Computed values

Q: What does r2SCAN meta-GGA give for tetragonal intermetallic Nb₈V (I4/mmm, No. 139)?
A: The states at the Fermi level is 1.23 per eV per atom.

Q: What does r2SCAN+D3(BJ) give for Hf2SnS2Se4 (P3m1) (-1.5% biaxial strain in the (0001) plane)?
A: The lattice constant a is 3.673 Å, the lattice constant c is 18.49 Å, the density is 6.577 g/cm³, the mean distance to the nearest neighbour is 2.612 Å, the shortest distance from Sn to its first shell of neighbours is 2.577 Å and the longest distance from Sn to its first shell of neighbours is 2.666 Å.

Q: What does GW (G0W0 from r2SCAN) give for orthorhombic strontium aluminum nitride Sr₃Al₂N₄ (Pnna, No. 52) (start: r²SCAN)?
A: The calculated band gap is 3.4 eV.

Q: What does r2SCAN+rVV10 shifted to the HSE06 gap give for hexagonal LaHAt₂ (P6₃/mmc, No. 194)?
A: The onset of direct absorption at 1 per μm is 3.65 eV, the calculated onset above band gap is 0.14 eV, the onset of direct absorption at 10 per μm is 3.89 eV, the direct absorption at 589 nm is 0.00 per μm and the efficiency of an ideal solar cell 0.5 μm thick by direct absorption is 0.7 %.

Task: estimate the r2SCAN+D3(BJ)-ATM result for a sheet of MoVS3Se (Pm) (2 layers).
Answer: density of states within about 0.2 eV of the Fermi level 0.527 states/eV per atom

Task: estimate the r2SCAN+rVV10 result for chlorine-site selenium (6-fold site) in tetragonal rubidium chloride RbCl₂ (I4/mmm, No. 139) (sublattice concentration 1/20) (remark: doubtful: the cell's symmetry or starting geometry may have kept it from a lower structure).
Answer: substitution energy 2.5 eV

Q: What does r2SCAN+rVV10 give for monoclinic MgSbS₂Cl (C2/m, No. 12)?
A: The energy above hull is 7 meV/atom, the cohesive energy is 3.59 eV/atom, the density is 3.66 g/cm³ and the formation energy with spin-orbit coupling is -1.170 eV/atom.

Task: estimate the r2SCAN meta-GGA result for CaWON2 (P1).
Answer: electronic permittivity 8.79, ionic permittivity 44.7, refractive index 2.96, birefringence 0.310, reflectance below the gap 0.246 and electronic polarisability 10.5 Å³ per formula unit

Task: estimate the DFT (PBEsol) result for cubic intermetallic ScCo₂Sn (Fm-3m, No. 225).
Answer: formation energy -0.5 eV per atom

Q: What does r2SCAN+U, at the ground state's structure give for triclinic Li₃SrSiO₃N (P-1, No. 2)?
A: The estimated depth of Ce³⁺'s 5d level below the conduction band is 1.67 eV.

Q: What does r2SCAN meta-GGA give for monoclinic sodium thallium calcium oxide Na₃Tl₂CaO₆ (C2/m, No. 12)?
A: The formation energy is -1.5 eV per atom.

Q: What does r2SCAN+rVV10 give for monoclinic thallium cerium dysprosium sulfide Tl₃CeDy₂S₆ (C2/m, No. 12) (remark: 4f levels left out)?
A: The energy above hull is 4 meV/atom, the density is 6.65 g/cm³, the net moment without the 4f moments of Dy is 0.00 μB per formula unit and the formation energy with spin-orbit coupling is -1.696 eV/atom.